{"compound": "PbSbSe2F", "space_group": "P4/nmm", "method": "r2SCAN+rVV10", "effective mass of holes in the a–b plane [m₀]": 0.041, "m_h* along c [m₀]": 9.1}
{"compound": "Cs2Pb2Ti2O7", "space_group": "P-3m1", "method": "DFT-r2SCAN", "effective mass of holes in the a–b plane [m₀]": 3.8, "m_h* along c [m₀]": 2.2}
{"compound": "Li4HoSc3Se8", "space_group": "R-3m", "method": "DFT-r2SCAN", "effective mass of holes in the a–b plane [m₀]": 0.54, "m_h* along c [m₀]": 1.3}
{"compound": "LaCuFeO4(O2)", "space_group": "P1", "method": "r2SCAN+U", "hole effective mass at 2° from the a axis [m₀]": 2.8, "m_h* (2° from c*) [m₀]": 18, "effective hole mass at 11 degrees from the direction perpendicular to the a–c plane [m₀]": 29}
{"compound": "Ca3BrCl5", "space_group": "Cmmm", "method": "r2SCAN+rVV10", "m_h* along c [m₀]": 3.8, "hole effective mass along a [m₀]": 4.3, "hole effective mass along the b axis [m₀]": 10}
{"compound": "Na2CoH2F8", "space_group": "C2/m", "method": "r2SCAN+U", "hole effective mass at 17° from the c axis [m₀]": 7.5, "effective mass of holes at 17° to the bc-plane normal [m₀]": 16, "hole effective mass along the b axis [m₀]": 16}
{"compound": "NaV5Br12", "space_group": "P1", "method": "r2SCAN+U+rVV10", "m_h* at 8° from [110] [m₀]": 10, "m_h* at 8° from [1−10] [m₀]": 12}
{"compound": "gallium vanadate (GaVO4)", "space_group": "Cmcm", "method": "DFT-r2SCAN", "hole effective mass along a [m₀]": 1.3, "hole effective mass along the b axis [m₀]": 2.0, "m_h* along c [m₀]": 3.5}
{"compound": "Tl2Pb2Ge2O7", "space_group": "P-3m1", "method": "DFT-r2SCAN", "effective mass of holes in the a–b plane [m₀]": 1.7, "m_h* along c [m₀]": 3.4}
{"compound": "Rb2HfMoN4", "space_group": "I-4", "method": "DFT-r2SCAN", "effective mass of holes in the a–b plane [m₀]": 0.89, "m_h* along c [m₀]": 1.5}
{"compound": "Tl2PbUBr8", "space_group": "P-1", "method": "r2SCAN+U", "m_h* at 11° from [1−11] [m₀]": 1.7, "m_h* at 18° from [1−1−1] [m₀]": 3.3, "m_h* at 2° from [110] [m₀]": 7.1}
{"compound": "ZnSnGe2O6", "space_group": "C2/c", "method": "DFT-r2SCAN", "hole effective mass at 21° from the c axis [m₀]": 2.0, "hole effective mass along the b axis [m₀]": 2.6, "m_h* at 11° from [101] [m₀]": 9.6}